DFT results

GGA-PBEsol run on Ni2Ag2Cu3Al3 in Cm finished: formation energy = -0.12 eV per atom
r2SCAN+rVV10 run on La12Co5Ru in C2/m finished: magnetic moment = 0.00 μB per atom
r²SCAN run on Y8As3Se5 in R-3m finished: shear modulus = 50.2 GPa, Young's modulus = 125 GPa, Poisson ratio = 0.24, density = 5.69 g/cm³, hydrostatic bulk modulus = 80.6 GPa, universal anisotropy index = 1.0
rVV10 run on GeSe2 in P63mc (remark: doubtful: it relaxed to a cell whose proportions differ from the given one's by over 8%) finished: volume = 23.2 Å³ per atom
r2SCAN + spin-orbit coupling run on Cs2SrSnO4 in I-4 finished: valence spin splitting = 0.00 meV, conduction spin splitting = 0.00 meV
r²SCAN run on U3Np2PuN6 in C2/m finished: electrons per atom (filled shells, N 2p) = 3.7, band centre from the Fermi level (filled shells, N 2p) = -3.78 eV
r2SCAN + spin-orbit coupling run on GeIr2Se5 in P2/m, negative charge carriers (e⁻) (remark: The undoped crystal's own electrons and holes change the coefficient by 10 μV/K or more up to 10¹⁸ per cm³ at 600 K and up to 10¹⁹ at 900 K, and the second set's often at heavier doping and lower temperature too. Those values hang on the gap, and on giving electrons and holes the same relaxation time. r2SCAN usually makes a gap too narrow. HSE06 gives these bands a gap of 1.30 eV) finished: Seebeck coefficient at 300 K (doping 1e+18 per cm³) = -523 μV/K, Seebeck coefficient at 300 K (doping 1e+19 per cm³) = -326 μV/K, Seebeck coefficient at 300 K (doping 1e+20 per cm³) = -138 μV/K, Seebeck coefficient at 300 K (doping 1e+21 per cm³) = -33 μV/K
r²SCAN run on gamma-Ti3O5, sulfur-on-oxygen substitution (S_O) (site 1 of 3), 1 in 20 finished: lattice constant a = 10.06 Å, lattice constant b = 5.137 Å, lattice constant c = 7.366 Å, mean distance from the doped site to its 4 nearest neighbours = 2.310 Å, change in volume per atom = 3.627 %